* Rh3CaB2 (P6/mmm, hexagonal): r2SCAN total magnetic moment per formula unit 0.00 μB
* InCsS2 (C2/c, monoclinic): r²SCAN+rVV10 total magnetic moment per formula unit 0.00 μB
* Ir3FeCa2Ge4 (P-4m2, tetragonal): r2SCAN total magnetic moment per formula unit 0.00 μB
* HfMgO3 (R3c, rhombohedral): LDA total magnetic moment per formula unit 0.00 μB
* MgSrOTe (P3m1, trigonal): r2SCAN total magnetic moment per formula unit 0.00 μB
* Li3V3ZnO8 (C2/m): r2SCAN (remark: another spin order may be lower) total magnetic moment per formula unit 2.00 μB
* FeCdTe3O8 (C2, monoclinic): r2SCAN total magnetic moment per formula unit 0.00 μB
* GaIn2Hf3 (Pbcm, orthorhombic): r2SCAN total magnetic moment per formula unit 0.00 μB
* Fe2LiF6 (P1, triclinic): r²SCAN+U (remark: the magnetic order is undecided) total magnetic moment per formula unit 2.00 μB
* Mo4YN5 (Pmma, orthorhombic): r²SCAN+rVV10 total magnetic moment per formula unit 0.00 μB
* AlNi4Si (P-6, hexagonal): r2SCAN total magnetic moment per formula unit 0.00 μB
* WTiS2Te2 (P-6m2, hexagonal): vdW-DF-C09 total magnetic moment per formula unit 0.00 μB
* NiGa3 (P4/mmm): r2SCAN total magnetic moment per formula unit 0.00 μB
* NbTi3P5 (Pmmn, orthorhombic): r²SCAN+rVV10 (remark: the magnetic order is undecided) total magnetic moment per formula unit 1.14 μB
* Sn2CdAs2 (I41/amd, tetragonal): r²SCAN+rVV10 total magnetic moment per formula unit 0.00 μB
* V2CdAg2O7 (P-421m, tetragonal): PBE+U total magnetic moment per formula unit 0.00 μB